DFT results

CoPt2S4 (space group Imma); r²SCAN; energy above hull (E_hull) 98 meV/atom; cohesive energy 4.41 eV atom⁻¹; D(E_F) 0.43 per eV per atom; γ_band 7.07 mJ/(mol K²); mass per unit volume 8.24 g/cc; formation energy with SOC -0.413 eV atom⁻¹
Ba3Pd9Sn2 (space group Immm); r²SCAN; energy above hull (E_hull) 86 meV/atom; cohesive energy 4.09 eV atom⁻¹; D(E_F) 0.34 per eV per atom; γ_band 11.2 mJ/(mol K²); mass per unit volume 8.24 g/cc; formation energy with SOC -0.546 eV atom⁻¹
NpSbSe₄ (space group C2/m, #12); r²SCAN+rVV10; energy above hull (E_hull) 135 meV/atom; cohesive energy 3.91 eV atom⁻¹; D(E_F) 0.47 per eV per atom; γ_band 6.66 mJ/(mol K²); mass per unit volume 6.48 g/cc; formation energy with SOC -0.791 eV atom⁻¹
Sc2MgGa2 (space group P4/mbm); r²SCAN; vibrational entropy S_vib at T = 50 K 11.5 J/(mol K); vibrational entropy S_vib at T = 100 K 48.0 J/(mol K); vibrational entropy S_vib at T = 200 K 113.5 J/(mol K); vibrational entropy S_vib at T = 298 K 159.0 J/(mol K); vibrational entropy S_vib at T = 600 K 243.0 J/(mol K); vibrational entropy S_vib at T = 1000 K 306.0 J/(mol K)
pyrite-type NiS2 (space group Pa-3); PET-OMAD-S (machine-learned potential); lowest Γ-point phonon frequency excluding acoustic modes (imaginary reported as negative) 126.8 cm^-1; directionally averaged linear coefficient of thermal expansion (CTE) at 300 K 12.27 ×10⁻⁶ K⁻¹; Grüneisen constant γ at 300 K 1.513; isobaric heat capacity at 300 K 68.43 J/(mol K); 298.15 K entropy 77.91 J/(mol K) [experimental value: heat capacity 70.6 J/(mol K) (298 K), standard entropy 72 J/(mol K) (298 K)]
Ti₃PtSe₆ (space group R-3, #148); r²SCAN; energy above hull (E_hull) 94 meV/atom; cohesive energy 4.59 eV atom⁻¹; D(E_F) 0.34 per eV per atom; γ_band 8.1 mJ/(mol K²); mass per unit volume 6.62 g/cc; formation energy with SOC -1.094 eV atom⁻¹
bismuth(III) phosphate (BiPO4) (space group I4₁/a, #88); PET-OMAD-S (machine-learned potential); lowest Γ-point phonon frequency excluding acoustic modes (imaginary reported as negative) 77.16 cm^-1; directionally averaged linear coefficient of thermal expansion (CTE) at 300 K 11.21 ×10⁻⁶ K⁻¹; Grüneisen constant γ at 300 K 1.907; isobaric heat capacity at 300 K 107.10 J/(mol K); 298.15 K entropy 117.60 J/(mol K) [experimental value: BiPO4 (monoclinic, P21/c): standard entropy 123 J/(mol K)]
NiPdCa₂As₄ (space group Pm, #6); PBEsol+DMFT; electronic specific-heat coefficient γ 8.152 mJ/(mol K²)
Rh₂MgGe (space group P4/mmm, #123); r²SCAN; energy above hull (E_hull) 21 meV/atom; cohesive energy 4.74 eV atom⁻¹; D(E_F) 0.41 per eV per atom; γ_band 3.84 mJ/(mol K²); mass per unit volume 9.03 g/cc
PtMoSe₄ (space group P-6m2, #187); PBEsol+DMFT; electronic specific-heat coefficient γ 9.132 mJ/(mol K²)
AlZn₂Mg₃ (space group Fd-3m, #227); r²SCAN; energy above hull (E_hull) 0.0 meV/atom; cohesive energy 2.04 eV atom⁻¹; D(E_F) 0.28 per eV per atom; γ_band 3.90 mJ/(mol K²); mass per unit volume 3.51 g/cc
D022 niobium trialuminide (NbAl3) (space group I4/mmm, #139); PBEsol+DMFT; electronic specific-heat coefficient γ 1.644 mJ/(mol K²)